Calculated properties

1. SiGe [Amm2]: revTPSS volume of the unit cell 337.3 Å³, number of formula units Z 8, volume per atom 21.08 Å³